Crystal; Space group; System; Theory; Remark; Result
Rb7Mo3O13; #2; -; r2SCAN+U; the magnetic order is undecided; net spin moment 0.0 μB per atom
ZnAl2S4; #82; -; DFT (r2SCAN); -; "largest phonon frequency in the Brillouin zone 503 1/cm; zone-center wavenumber νLO of the highest longitudinal mode 503 1/cm; phonon band centre 268 1/cm; equivalent Debye temperature for the first phonon frequency moment 515 K; largest gap in the vibrational density of states (VDOS) 49 1/cm; phonon zero-point energy EZP 49.9 meV/atom"
Ti3InO; #221; -; DFT (r2SCAN); -; "Ti magnetic moment 0.62 μB; In magnetic moment -0.04 μB; O magnetic moment 0.04 μB"
Cs2RbMgCl5; #71; -; r2SCAN+rVV10; -; formation energy from the elements -2.3 eV atom⁻¹
KSn2(AsO4)3; #167; -; DFT (r2SCAN); -; "n-type DOS effective mass 0.35 m₀; Nc at 300 K 5.1e+18 per cm³; energy offset of the second conduction band from the first 1.86 eV; hole effective mass mh* 3.3 m₀; density-of-states mass md* for holes 3.3 m₀; hole effective density of states (Nv) at 300 K 1.5e+20 per cm³"
MgIn2S4; #74; -; DFT (r2SCAN); in the model cell's axes, which needn't be the real crystal's; "C11 129 GPa; C12 37.0 GPa; C13 64.2 GPa; C33 96.4 GPa; C44 42.1 GPa; C66 16.1 GPa"
C8H15F3N4O4; #4; -; r2SCAN+rVV10; -; conduction-band effective mass along b 40 m₀
Ba2IrO6; #225; -; DFT-PBEsol; -; formation energy from the elements -1.7 eV atom⁻¹
Cs2TlLuF6; #225; -; hybrid DFT (HSE06); -; theoretical bandgap 6.0 eV
HgGa4As4S; #160; -; DFT (r2SCAN); -; "elastic stiffness constant C11 127 GPa; elastic stiffness constant C12 39.7 GPa; elastic stiffness constant C13 35.9 GPa; elastic stiffness constant C33 149 GPa; elastic stiffness constant C44 35.1 GPa; elastic stiffness constant C14 -11.7 GPa"
NiSn; P21/m; on the lattice of CuSn; hybrid DFT (HSE06); -; lowest zone-centre optic mode frequency (negative when imaginary) -37.24 1/cm
NiWO4(001) surface; #14; 5.0 Å film; DFT (r2SCAN); -; net spin moment 0.3 μB per atom
Eu2Te4O11; C2/c; -; DFT (r2SCAN); -; elastic stiffness constant C46 -10.3 GPa
SrNi2(PO4)2·2H2O; C2/m; -; r2SCAN+U; -; net spin moment 0.0 μB per atom
Sc2PS; #166; -; DFT (r2SCAN); -; "theoretical density 3.47 g/cc; energy above the lowest-energy combination of other phases -4 meV/atom; cohesive energy of the solid 5.56 eV atom⁻¹; density of states at the Fermi energy 0.37 per eV per atom"
HfSiS–MoS2 monolayer interface; -; -; r2SCAN+rVV10; -; "unrelaxed interfacial cleavage energy 0.298 J/m^2; equilibrium interlayer distance deq 3.30 Å; contact work function 4.79 eV; shift of the vacuum level caused by the 2D overlayer 0.126 eV"
Sb4O5Cl2; P21/c; -; r2SCAN + spin-orbit coupling; -; "magnitude of the valence-band spin splitting 0.00 meV; spin-splitting parameter α of the valence band 0.00 eV Å; SOC-induced conduction-band spin splitting 0.00 meV; linear spin-splitting coefficient of the conduction band 0.00 eV Å"
Ge3As2P; #12; electrons; HSE06 + spin-orbit coupling; -; "Seebeck coefficient (1e+18 cm⁻³ doping, 600 K) -619 μV K⁻¹; Seebeck coefficient (1e+19 cm⁻³ doping, 600 K) -423 μV K⁻¹; Seebeck coefficient (1e+20 cm⁻³ doping, 600 K) -240 μV K⁻¹; Seebeck coefficient (1e+21 cm⁻³ doping, 600 K) -101 μV K⁻¹"
Cs2PSe5; #2; -; r2SCAN + spin-orbit coupling; -; undoped Seebeck coefficient at 900 K in the density-of-states scattering model -781 μV K⁻¹
LiMg(NH3)2(BH4)3; #176; -; DFT (r2SCAN); -; "average Li vibrational frequency ωav 216 1/cm; average Mg vibrational frequency ωav 257 1/cm; average B vibrational frequency ωav 566 1/cm; average N vibrational frequency ωav 535 1/cm; average H vibrational frequency ωav 1440 1/cm"
Bi2OS2; Cmc21; (150) surface, ending in half a plane of O2S2 over Bi, from the bulk band edges; DFT (r2SCAN); -; surface electron affinity χ 3.6 eV
a-Si0.67Sr0.2Al0.13O1.735; -; -; r2SCAN with HSE06's shift; a learned potential made the glass; "theoretical Tauc gap 6.566 eV; refractive index at 633 nm 1.551"
Al2S3(010) surface; #9; -; DFT (r2SCAN); -; specific surface energy 0.5 J/m^2
LiSbTe2; #166; -; DFT-PBEsol; -; "Hill shear modulus 21.77 GPa; Hill-averaged Young's modulus 54.14 GPa; C11 71.73 GPa; C12 19.67 GPa; C13 21.89 GPa"
Mg2Cu3Ge; #194; -; DFT (r2SCAN); -; bulk modulus 104 GPa
ordered Ba1.5Sr0.5PN3; #164; -; DFT (r2SCAN); -; "electric field gradient Vzz at Sr -4.54 ×10²¹ V/m²; electric field gradient asymmetry η at the strontium nucleus 0.00; magnitude of CQ(Sr) 33.5 MHz; highest Sr NQR frequency 5.58 MHz; electric field gradient Vzz at P 9.76 ×10²¹ V/m²; electric field gradient asymmetry η at the phosphorus nucleus 0.00"
ordered RuSb0.5As1.5; #6; -; DFT (r2SCAN); -; "electron polaron coupling constant α 0.345; electron polaron stabilization energy 11 meV; e⁻ polaron eff. mass 0.78 m₀; mean LO phonon frequency ωLO 32 meV"
Ga2AlNP2; Imm2; -; DFT-PBEsol; -; lowest zone-centre optic mode frequency (negative when imaginary) 89.45 1/cm
Si0.6Zr0.4O2/GaAs heterojunction; -; -; DFT (r2SCAN); "a learned potential made the glass; this method failed its lab check"; "insulator density 3.211 g/cc; insulator's high-frequency relative permittivity ε∞ 2.837"
NiCO3; #167; -; B3LYP; -; theoretical smallest direct gap 5.19 eV
CoIn2IO8; #65; -; DFT (r2SCAN); -; "formation energy relative to the convex hull 44 meV/atom; cohesive energy of the solid 3.89 eV atom⁻¹; theoretical density 6.31 g/cc; ΔEf with SOC -1.092 eV atom⁻¹"
MnFeTe2; #115; -; r2SCAN+rVV10; -; "theoretical smallest direct gap 0.74 eV; theoretical band gap including spin-orbit coupling 0.60 eV"